{"formula": "HgZnNiF6", "sg": "P-31c", "xc": "HSE06", "calculated energy band gap [eV]": 3.62}
{"formula": "LaSn₄Te₂", "sg": "P3̄m1, No. 164", "case": "(0001) facet", "xc": "r²SCAN", "surface energy γ [J m⁻²]": 0.03}